DFT results

Crystal; Space group; Method; Result
V₂TiC₂; R3̄m, No. 166; OFR2; "unit cell volume (hexagonal axes, 15 atoms) 157.5 Å³; volume per atom 10.50 Å³"
Al₂Te₃; I4₁md, No. 109; DFT (r2SCAN); unit cell volume (20 atoms) 717.5 Å³